Simulation summary

Crystal & Space group & System & Method & Remark & Result \\
\hline
glassy Se0.53Sb0.28As0.14Ge0.05 & - & - & r2SCAN with HSE06's shift & a learned potential made the glass & refractive index n at λ = 1550 nm 3.281 \\
Ni6Zn5Al & P2/m & - & DFT-r2SCAN & - & Ni 3d contribution to N(E_F) in states per eV per Ni atom 0.32; Zn 3d contribution to N(E_F) in states per eV per Zn atom 0.010; Al 3p contribution to N(E_F) in states per eV per Al atom 0.31 \\
CaPd6Au6 & #71 & - & DFT-r2SCAN & - & real part of the dielectric constant at a wavelength of 633 nm -5.4; imaginary dielectric function ε_2(633 nm) 15 \\
Ca3InN3 & P21/c & - & DFT-r2SCAN & - & minimum In–N interatomic distance 2.11 Å; minimum Ca–N interatomic distance 2.33 Å \\
C6H14Cl2N8Sn & #14 & - & r2SCAN+rVV10 & - & energy above hull (E_hull) 267 meV/atom; cohesive energy (E_coh) 4.10 eV/atom; crystal density 1.96 g/cc; formation energy per atom including spin-orbit coupling -0.117 eV/atom \\
rhombohedral Ni3Se2 & R32 & (10-11) surface, ending in NiSe over Ni & DFT-r2SCAN & - & workfunction 4.59 eV \\
Ti6FeIn2 & #189 & - & DFT-r2SCAN & - & a 7.637 Å; unit-cell parameter c 3.124 Å \\
Nb6Pd7 & R-3m & - & PET-OMat-S (machine-learned potential) & - & V/N 16.7 Å^3/atom \\
SmCoC2 & #9 & - & DFT-r2SCAN & - & electric field gradient V_zz at Co -4.44 ×10²¹ V/m²; η_Q(Co) 0.68; size of the Co NMR quadrupolar coupling C_Q 45.1 MHz; max. NQR freq. (Co) 9.18 MHz \\
ordered Ca2Ge0.5Si0.5(0001) & #166 & terminated by Ca over Si and, on the other side, terminated by Ca over Ge & DFT-r2SCAN & - & average surface formation energy 0.55 J/m2; azimuthally averaged mean surface stress (tensile > 0) 1.2 N/m \\
V2Zr3S3Se7 & #156 & - & vdW-DF-C09 & - & density of electronic states g(E) within roughly 0.4 eV on either side of the Fermi level 0.463 states/eV per atom; spin polarization near the Fermi level 63.84 %; maximum site-projected spin moment 1.274 μ_B \\
Tl6UO6 & R-3 & - & DFT-r2SCAN & - & m*_DOS (electrons) 9.3 m₀; N_c at 300 K 7.1e+20 per cm³; energy separation to the next conduction band 0.44 eV; hole effective mass 2.0 m₀; effective hole mass for density of states calculations 8.2 m₀; effective density of states in the valence band at 300 K 5.8e+20 per cm³ \\
Ba2Pd & #141 & - & DFT-r2SCAN & - & Ba 5d contribution to N(E_F) in states per eV per Ba atom 0.61; Pd 4d contribution to N(E_F) in states per eV per Pd atom 0.027 \\
Pnna SnWO4(010) on P41212 SiO2(101) & - & - & r2SCAN+rVV10 & - & shortest film–substrate distance 2.07 Å \\
CaMg7Cu5 & Imm2 & - & DFT-r2SCAN & - & elastic stiffness constant C11 115 GPa; elastic stiffness constant C12 40.4 GPa; elastic stiffness constant C13 28.4 GPa; elastic stiffness constant C22 127 GPa; elastic stiffness constant C23 20.2 GPa; elastic stiffness constant C33 130 GPa \\
ordered Rb1.5Na0.5BeH4 & #164 & - & DFT-r2SCAN & - & electric field gradient V_zz at Na 0.102 ×10²¹ V/m²; η_Q(Na) 0.00; size of the Na NMR quadrupolar coupling C_Q 0.257 MHz; max. NQR freq. (Na) 0.128 MHz; electric field gradient V_zz at Be -0.197 ×10²¹ V/m²; η_Q(Be) 0.00 \\